C12H12N2Se2 (P-1) was studied in r2SCAN+D3(BJ), where its volume of the conventional unit cell equals 295.4 Å³, its number of atoms in the cell equals 28 and its volume per atom equals 10.55 Å³.

NaO (P42/mmc) was studied in DFT (LDA), where its unit-cell volume equals 61.34 Å³ and its number of atoms in the cell equals 4.

TiV2CrTc2 (Cmmm) was studied in DFT-r2SCAN, where its unit cell volume (12 atoms) equals 165.7 Å³.

YAuCu (I4mm) was studied in PET-OMAD-S (machine-learned potential), where its unit cell volume (6 atoms) equals 112.1 Å³.

Within PET-MAD-S 1.6 (machine-learned potential), LiInBiCl (P-6m2) is found to have a cell volume of 131.8 Å³, a number of formula units Z of 1 and a volume per atom of 32.94 Å³.

Ge5Sn (P3m1) was studied in GFN1-xTB (tight binding), where its conventional cell volume equals 153.5 Å³, its number of formula units Z equals 1 and its volume per atom equals 25.58 Å³.

Within DFT-r2SCAN, CdGa2O2 (C2/m) is found to have a cell volume of 627.6 Å³, a number of formula units Z of 8 and a volume per atom of 15.69 Å³.

Within PET-OMat-S (machine-learned potential), PtMn (R-3m) (remark: not the ground state) is found to have a cell volume (hexagonal axes, 12 atoms) of 160.4 Å³.

Zn3Al2Se6 (C2) was studied in DFT-HSE06, where its conventional cell volume (Z = 2) equals 527.3 Å³ and its volume per atom equals 23.97 Å³.

FeSi-type RuSi (P213) was studied in DFT-PBE, where its cell volume V equals 106.6 Å³ and its number of atoms in the cell equals 8.

Within DFT-PBEsol, Sc2ZrNiAu2Al3 (Amm2) is found to have a unit cell volume of 309.4 Å³, a number of atoms in the cell of 18 and a volume per atom of 17.19 Å³.

Within DFT (LDA), CaSrF2 (R-3m) is found to have a volume of the conventional unit cell (hexagonal axes, 12 atoms) of 244.8 Å³.

Y3AlO6 (Cm) was studied in DFT-PBE, where its unit cell volume equals 267.8 Å³ and its number of atoms in the cell equals 20.

InSb3Se2Te4 (Pm) was studied in r2SCAN+D3(BJ), where its volume of the conventional unit cell equals 305.2 Å³, its number of formula units Z equals 1 and its volume per atom equals 30.52 Å³.

MnP-type RhGe was studied in DFT-r2SCAN, where its unit cell volume (Z = 4) equals 120.9 Å³.

Within DFT-r2SCAN, La12Ni2Ir5 (C2/m) is found to have a unit-cell volume (38 atoms) of 1108 Å³.

Within SG4, In2Ga2AsP2Sb (P2) is found to have a volume of the conventional unit cell of 202.0 Å³ and a number of formula units Z of 1.

Within r2SCAN+SOC, Zr4In (I4/m) is found to have a unit-cell volume (Z = 2) of 227.7 Å³.

Within DFT-r2SCAN, CaPtTeO6 (P-31c) is found to have a unit cell volume of 235.3 Å³ and a number of formula units Z of 2.

Within MACE-MPA-0 (machine-learned potential), Mg5Pb (R32) is found to have a volume of the conventional unit cell (hexagonal axes, 18 atoms) of 431.6 Å³ and a volume per atom of 23.98 Å³.

CuCo7 (P4/mmm) was studied in MACE-MPA-0 (machine-learned potential), where its cell volume V (Z = 1) equals 88.31 Å³.

Within DFT-HSE06, InO (I4/mmm) is found to have a conventional cell volume (Z = 4) of 145.7 Å³.

cubic Laves phase YIr2 was studied in optB86b-vdW, where its cell volume V (Z = 8) equals 429.1 Å³ and its volume per atom equals 17.88 Å³.

Within optB88-vdW, TiCu5 (F-43m) is found to have a cell volume (24 atoms) of 308.5 Å³.